First-principles data

Q: What does LDA give for Y3CoZn2 in P4/mmm (at 3 GPa)?
A: The magnetic moment per atom is 0.02 μB/atom.

Q: What does r²SCAN give for Na₃CrTi₂S₆ in No. 12?
A: The magnetic moment per atom is 0.08 μB/atom.

Q: What does GGA-PBEsol give for wurtzite ZnS (+2.25% shear strain between [1-100] and [0001])?
A: The calculated min. direct gap is 2.133 eV.
Measurements on unstrained ZnS (2H, P63mc) find a band gap of 3.91 eV (2 K, gap at Gamma).

Q: What does r2SCAN+U give for MnTi₂NbO₈ in No. 65 (remark: has imaginary modes; without LO-TO splitting)?
A: The ω_max(Γ) is 808 cm-1.

Task: estimate the r²SCAN result for YRh3Zn2 in P6/mmm.
Answer: spectral width of the hyperbolic regime 0.00 eV and absorptive part ε_2 of the interband dielectric function averaged from 800 to 2500 nm 53

Task: estimate the r²SCAN result for Pd₅Cu₄Ag in No. 123.
Answer: average net Bader charge per Pd atom -0.23 e, average net Bader charge per Cu atom 0.26 e and average net Bader charge per Ag atom 0.11 e

Q: What does r²SCAN give for SrV₂O₆ in No. 12?
A: The elastic stiffness C46 is 25.2 GPa.

Q: What does HSE give for YNi₂B₂C in No. 139 (+2.4% biaxial strain in the (100) plane, other dimensions held)?
A: The density of states N(E) averaged over approximately E_F ± 0.2 eV is 0.434 states/eV per atom.

Q: What does r2SCAN+rVV10 give for BaMoO₃(100) (Pm3̄m)/NaCl(100) (Fm3̄m)?
A: The shortest interfacial contact distance is 2.53 Å and the interfacial dipole is -0.0239 eV.

Q: What does r2SCAN shifted to the HSE06 gap+SOC give for LiTlPb₂Cl₆ in No. 146?
A: The ordinary refractive index at 589 nm is 2.14 and the RI at 589 nm (along c) is 2.11.

Q: What does PET-MAD-S 1.6+D3(BJ) (machine-learned potential) give for an isolated sheet of gamma-InSe in No. 160 (1 layer)?
A: The energy of cleavage is 0.30 J/m^2.

Task: estimate the r2SCAN+rVV10 result for Tl₄Cu₃AgS₄ in No. 121.
Answer: calculated bandgap 0.45 eV

Q: What does MACE-MPA-0 (machine-learned potential) give for CoSi in No. 62?
A: The lowest zone-centre optic mode frequency (negative when imaginary) is 154.1 cm-1.

Q: What does r²SCAN give for PuO₂Cl₂ in No. 62?
A: The electron effective mass is 31.00 m_0.

Task: estimate the HSE result for the (011) surface of Ba3Sr4O7 in Immm (ending in half a plane of Ba over O, Ba, O and Sr, from the bulk band edges).
Answer: surface electron affinity -0.25 eV

Q: What does r2SCAN+U shifted to the HSE06 gap give for BaCaVF₆ in No. 163?
A: The zero-frequency electronic refractive index is 1.46, the optical permittivity ε_opt is 2.14, the optical constant n at 589 nm is 1.47, the Δn (long-wavelength limit) is 0.011, the birefringence at a wavelength of 589 nm is 0.012 and the Abbe number (ν_d) is 74.